When Ga5As4Sb (Imm2) is calculated with PET-OMAD-S (machine-learned potential), the lowest optical phonon at the zone centre (negative if imaginary) is 55.37 cm⁻¹.